DFT results

Within r2SCAN meta-GGA, LaAu3Si (space group I4mm) is found to have a field gradient Vzz (La) of 0.70 ×10²¹ V/m², a field gradient's asymmetry (La) of 0.00, a quadrupole coupling size (La) of 3.47 MHz, a highest NQR line (La) of 0.744 MHz and a field gradient's asymmetry (Si) of 0.00. AsK3S3 (space group P213, cubic) was studied in r²SCAN+rVV10, where its field gradient Vzz (As) equals -18.6 ×10²¹ V/m², its field gradient's asymmetry (As) equals 0.00, its quadrupole coupling size (As) equals 140 MHz, its highest NQR line (As) equals 69.9 MHz, its field gradient Vzz (S) equals 17.1 ×10²¹ V/m² and its field gradient's asymmetry (S) equals 0.10. clinopyroxene CaCoGe2O6 was studied in r²SCAN+U, where its field gradient Vzz (Ca) equals 2.98 ×10²¹ V/m², its field gradient's asymmetry (Ca) equals 0.63, its quadrupole coupling size (Ca) equals 2.94 MHz, its highest NQR line (Ca) equals 0.604 MHz, its field gradient Vzz (Co) equals 9.43 ×10²¹ V/m² and its field gradient's asymmetry (Co) equals 0.69. Within r2SCAN meta-GGA, NbPt8 (space group I4/mmm) is found to have a field gradient Vzz (Nb) of -1.45 ×10²¹ V/m², a field gradient's asymmetry (Nb) of 0.00, a quadrupole coupling size (Nb) of 11.2 MHz and a highest NQR line (Nb) of 1.87 MHz. AuMgZr (space group P63/mmc, hexagonal) was studied in r2SCAN meta-GGA, where its field gradient Vzz (Mg) equals -0.16 ×10²¹ V/m², its field gradient's asymmetry (Mg) equals 0.00, its quadrupole coupling size (Mg) equals 0.780 MHz, its highest NQR line (Mg) equals 0.234 MHz and its field gradient's asymmetry (Zr) equals 0.00. Cs2FHO (space group P21/m, monoclinic) was studied in r2SCAN meta-GGA, where its field gradient Vzz (O) equals 15.5 ×10²¹ V/m², its field gradient's asymmetry (O) equals 0.02, its quadrupole coupling size (O) equals 9.57 MHz, its highest NQR line (O) equals 2.87 MHz, its field gradient Vzz (H) equals 4.89 ×10²¹ V/m² and its field gradient's asymmetry (H) equals 0.02. Within r2SCAN meta-GGA, Ba5In2Sn5 (space group C2/m) is found to have a field gradient Vzz (In) of -8.31 ×10²¹ V/m², a field gradient's asymmetry (In) of 0.79, a quadrupole coupling size (In) of 155 MHz and a highest NQR line (In) of 24.5 MHz. K2O6PaSb (space group P4/mmm, tetragonal) was studied in r2SCAN meta-GGA, where its field gradient Vzz (K) equals -1.43 ×10²¹ V/m², its field gradient's asymmetry (K) equals 0.77, its quadrupole coupling size (K) equals 2.08 MHz, its highest NQR line (K) equals 1.14 MHz, its field gradient Vzz (Pa) equals -15.0 ×10²¹ V/m² and its field gradient's asymmetry (Pa) equals 0.00. Au2Sc3Zn (space group P4/mmm, tetragonal) was studied in r2SCAN meta-GGA, where its field gradient Vzz (Zn) equals 1.73 ×10²¹ V/m², its field gradient's asymmetry (Zn) equals 0.00, its quadrupole coupling size (Zn) equals 5.10 MHz and its highest NQR line (Zn) equals 1.53 MHz. Within r2SCAN meta-GGA, InPd2Ti2 (space group P42/mnm, tetragonal) is found to have a field gradient Vzz (Pd) of -4.06 ×10²¹ V/m², a field gradient's asymmetry (Pd) of 0.87, a quadrupole coupling size (Pd) of 64.8 MHz, a highest NQR line (Pd) of 17.5 MHz, a field gradient Vzz (In) of 10.5 ×10²¹ V/m² and a field gradient's asymmetry (In) of 0.00. Within r2SCAN meta-GGA, Cu3Ni4Rh2 (space group C2/m, monoclinic) is found to have a field gradient Vzz (Rh) of -2.08 ×10²¹ V/m² and a field gradient's asymmetry (Rh) of 0.44. Within r2SCAN meta-GGA, CuS4Sn2Tl (space group Cmcm, orthorhombic) is found to have a field gradient Vzz (Sn) of 3.21 ×10²¹ V/m² and a field gradient's asymmetry (Sn) of 0.46.